PET-OMat-S (machine-learned potential) run on TaNiGe2 in No. 123 (remark: doubtful: the cell is unstable against strain in DFT) finished: elastic constant C11 = 108.2 GPa, elastic constant C12 = 200.9 GPa, elastic constant C13 = 131.6 GPa, elastic constant C33 = 209.3 GPa, elastic constant C44 = 31.36 GPa
PBE run on MgFe2O4 in Imma (remark: in the model cell's axes, which needn't be the real crystal's) finished: elastic constant C11 = 248 GPa, elastic constant C12 = 94.1 GPa, elastic constant C13 = 108 GPa, elastic constant C33 = 228 GPa, elastic constant C44 = 87.3 GPa, elastic constant C66 = 53.1 GPa